DFT results

Formula, Symmetry, System, Functional, Remark, Result, measured
Au₈NiZn₂, C2/m, -, r2SCAN, -, mean Bader charge on nickel atoms 0.37 e; mean Bader charge on gold atoms -0.22 e; mean Bader charge on zinc atoms 0.69 e, -
CP₃Se₃Y₈, R3̄m, -, r2SCAN, -, "mean ε2 over 800–2500 nm (interband only, no Drude term) 8.1", -
K4SnSb2F14, P-1, -, r2SCAN, -, vibrational frequency with the highest IR intensity 355 1/cm; intensity of the strongest IR band 751 km/mol; total IR intensity 4394 km/mol; highest polar longitudinal optical phonon frequency 582 1/cm, -
LaLiSTe, R3̄m, +1.5% biaxial strain in the (10-10) plane, PBEsol, -, volume per atom 27.1 Å3/atom, -
Pd₃SnTe, Pmmn, -, r2SCAN+rVV10, -, minimum palladium–tellurium bond distance d_min 2.65 Å; nearest-neighbour spacing d(Pd–Pd) 2.77 Å; minimum palladium–tin bond distance d_min 2.80 Å, -
ScRuZn2, I4/mmm, -, PBEsol, -, D(E) averaged from about 0.2 eV below to about 0.2 eV above EF 0.359 states/eV per atom; average Fermi velocity 6.124 10⁵ m/s; polycrystalline shear modulus in the Voigt-Reuss-Hill approximation 51.62 GPa; Young's modulus E in the Hill approximation 137.9 GPa; C11 176.7 GPa; C12 137.1 GPa, -
AsK₃Se₁₁Ta₂, Cc, -, HSE06, -, E_f -0.82 eV per atom, -
C₁₆H₂₆Cl₂N₂O₁₆, P1̄, -, r2SCAN+rVV10, -, energy separation between the two highest valence bands 0.45 eV, -
Ca5Zr3F22, P21212, -, r2SCAN, signs depend on the cell's orientation, second-order non-linear optical coefficient d14 0.01 pm/V, -
N₄NbTi₄, I4/m, -, r2SCAN, -, "CIE 1976 lightness 85; redness (a*) -3; b* 6; CIE 1976 a,b chroma 7", -
AgCu₂SnTe₄, I4̄2m, -, r2SCAN+rVV10, -, Im ε_inter at ħω = 0.5 eV 14; Im ε_inter at ħω = 0.75 eV 11; Im ε_inter at ħω = 1 eV 4.3; Im ε_inter at ħω = 1.25 eV 4.9; Im ε_inter at ħω = 1.5 eV 8.4; Im ε_inter at ħω = 2 eV 4.7, -
Sr2VO(PO4)2, Cc, -, r2SCAN+U, -, E_hull 0.0 meV per atom; D_calc 4.25 g/cm3, -
O₄RuSb, I4₁md, -, r2SCAN, -, E_f -1.35 eV per atom, -
CNNbTa, P6̄m2, -, HSE06, -, D(E) averaged from about 0.2 eV below to about 0.2 eV above EF 0.399 states/eV per atom, -
P2/c ZnWO₄(010) on I4̄2d SiO₂(001), -, -, r2SCAN+rVV10, -, minimum interfacial distance 1.72 Å; interfacial dipole energy -3.08 eV, -
GaTi4Te8, F-43m, -, HSE06, -, max abs(m) in Ti atomic spheres 0.86 Bohr magnetons, -
CsTaMoO6, Imma, -, r2SCAN shifted to the HSE06 gap, -, direct-transition absorption onset at α = 1 × 10⁴ cm⁻¹ 3.62 eV; calculated onset–gap separation (E_onset − E_gap) 0.16 eV; direct-transition absorption onset at α = 10 × 10⁴ cm⁻¹ 3.90 eV; direct absorption coefficient at 589 nm 0.00 per μm; maximum theoretical PV efficiency for a 0.5-micrometer-thick absorber (direct absorption only) 0.8 %, -
Ni₂RhW, I4̄m2, -, r2SCAN, -, E_f -0.13 eV per atom, -
IrRhScSi₂, I4̄m2, -, PBEsol + spin-orbit coupling, -, bulk resistivity at room temperature 19.0 uOhm cm, -
BiO₄Y, I4₁/a, -, r2SCAN + spin-orbit coupling, "The undoped crystal's own electrons and holes change the coefficient by 10 μV/K or more up to 10¹⁸ per cm³ at 900 K, and the second set's often at heavier doping and lower temperature too. Those values hang on the gap, and on giving electrons and holes the same relaxation time. r2SCAN usually makes a gap too narrow. HSE06 gives these bands a gap of 2.52 eV", intrinsic conductivity per unit relaxation time (σ/τ) at T = 900 K 0.0022 ×10¹⁸ per Ω m s, -
B₂BeNa₂O₅, C2/c, "F substituting for O (F_O), site 8f at 0.17 0.09 0.87", r2SCAN with HSE06 band edges, -, transition level (1−/1+) above Ev 4.95 eV; transition level (1−/1+) below Ec 1.81 eV, -
As₂O₉Si₃, P6₃/m, -, BSE on r2SCAN, -, O K-edge linear dichroism 0.441 Mb; redshift of the first oxygen K-edge peak from the conduction band onset by the Bethe-Salpeter equation 2.8 eV, -
AuSe₂TeY₄, P2/m, -, r2SCAN+rVV10, -, free-carrier plasma frequency 2.98 eV; root mean square (RMS) electron velocity on the Fermi surface 4.18 ×10⁵ m/s; product of electrical resistivity ρ and carrier mean free path λ 25.0 ×10⁻¹⁶ Ω m²; minimum plasma energy ħω_p 2.46 eV; maximum plasma frequency 3.25 eV; electrical resistivity times electron mean free path (ρ·λ) for transport along the best axis 21.2 ×10⁻¹⁶ Ω m², -
AuPd₃Sn₆, R3̄m, -, r2SCAN, -, minimum palladium–tin bond distance d_min 2.72 Å; minimum palladium–gold bond distance d_min 2.76 Å, -
Al₆CaCu₄, P6̄m2, -, r2SCAN, -, bulk modulus K 100 GPa, -
CrSnF4, I41md, -, r2SCAN+U, -, E_hull 211 meV per atom; D_calc 4.37 g/cm3; formation energy with SOC -2.417 eV per atom, -
Ta3W4, I4/mmm, (112) surface, r2SCAN, -, work function φ 4.36 eV, -
chalcopyrite CuAlS2, I-42d, -, r2SCAN, -, thermal pressure coefficient along the a axis at 300 K 2.2 MPa/K; b-axis thermal pressure coefficient at 300 K 2.2 MPa/K; temperature derivative of thermal pressure in the c direction at 300 K 2.0 MPa/K, -
BiFeMgO₅, P2₁/c, -, r2SCAN+U, -, mean Bader charge on bismuth atoms 2.58 e; mean Bader charge on magnesium atoms 1.77 e; mean Bader charge on iron atoms 1.89 e; mean Bader charge on oxygen atoms -1.25 e, -
bismuthyl fluoride (BiOF), Pbcm, -, r2SCAN, -, E_hull 0.0 meV per atom; cohesive energy Ec 3.95 eV per atom; D_calc 9.16 g/cm3; formation energy with SOC -1.781 eV per atom, "BiOF (E0_1 type, P4/nmm): density 9.1 g/cm³"
Ga₂HfMo₂, P4/mbm, -, r2SCAN, -, free-carrier plasma frequency 2.17 eV; root mean square (RMS) electron velocity on the Fermi surface 2.75 ×10⁵ m/s; product of electrical resistivity ρ and carrier mean free path λ 31.2 ×10⁻¹⁶ Ω m²; minimum plasma energy ħω_p 2.01 eV; maximum plasma frequency 2.44 eV; electrical resistivity times electron mean free path (ρ·λ) for transport along the best axis 21.3 ×10⁻¹⁶ Ω m², -
AlBi₂CuS₅, Cmc2₁, -, r2SCAN shifted to the HSE06 gap, -, RI (long-wavelength limit) 3.01; high-frequency relative permittivity 9.07; 589 nm refractive index 3.43; static electronic birefringence 0.140; optical anisotropy Δn (589 nm) 0.206; direct-transition absorption onset at α = 1 × 10⁴ cm⁻¹ 1.89 eV, -